Simulation summary

monoclinic B₃K₈O₈ (space group C2/m) by r2SCAN meta-GGA -> unit cell volume (Z = 2) 720.5 Å³, volume per atom 18.96 Å³
CaC2-type barium peroxide by DFT (PBE) -> volume of the conventional unit cell (6 atoms) 103.3 Å³
monoclinic Au₂S₂Se₂SiZn (space group C2) by vdW-DF3-opt2 -> volume of the conventional unit cell 354.2 Å³, number of atoms in the cell 16
orthorhombic BaN₆ (barium azide) (space group Fddd) by HSE06 hybrid DFT -> unit-cell volume (56 atoms) 985.8 Å³
triclinic C₇H₆N₄O₄ (space group P1̄) by r2SCAN+rVV10 -> cell volume V (42 atoms) 393.1 Å³
monoclinic TiCl₄·5H₂O (space group C2/c) by r2SCAN+rVV10 -> cell volume V 945.6 Å³, number of formula units Z 4
trirutile nickel tantalate by BLYP -> conventional cell volume (Z = 2) 214.6 Å³
tetragonal Al₅Ni₂Pt (space group I4/mmm) by r2SCAN meta-GGA -> cell volume 212.1 Å³, number of formula units Z 2, volume per atom 13.26 Å³
tetragonal Au₃Ga₄K (space group P4/mmm) by r2SCAN+rVV10 -> cell volume (Z = 1) 166.3 Å³
tetragonal BeI₄Li₂ (space group I4̄) by r2SCAN+rVV10 -> cell volume (Z = 2) 444.4 Å³
CsCl-type rubidium chloride by DFT (PBEsol) -> cell volume V (Z = 1) 58.76 Å³
monoclinic Li₄O₄Sn (space group C2/m) by DFT (PBEsol) -> unit cell volume (18 atoms) 187.4 Å³, volume per atom 10.41 Å³